Computed values

With PBE with spin-orbit coupling in second variation, we obtain for MnPdP (P4/nmm) a magnetocrystalline anisotropy constant K (PBE) of 1.63 MJ/m³, a MAE per magnetic atom (PBE) of 0.402 meV and a m_orb of the most magnetic atom (PBE) of 0.022 μ_B.